Simulation summary

Within r2SCAN+U, CsCeSn2Cl8 [P-1] is found to have a net magnetic moment μ of 0.08 μ_B/atom.

The (010) surface of LaCrOSe2 [C2/m] (7.7 Å film) was studied in LDA, where its net magnetic moment μ equals 0.70 μ_B/atom.